1. HfYB4 [Pmmm]: mBEEF conventional cell volume 64.76 Å³, number of formula units Z 1
2. Ir2P3N [P21, monoclinic]: HSE conventional cell volume (12 atoms) 163.8 Å³
3. Hf3VP4 [P3m1]: DFT-LDA conventional cell volume 129.5 Å³, number of atoms in the cell 8, volume per atom 16.19 Å³
4. Ti4HgGaN2 [P-6m2]: r²SCAN conventional cell volume (8 atoms) 108.1 Å³